Simulation summary

- Al4NP2As (P3m1): PBEsol cell volume (Z = 2) 293.0 Å³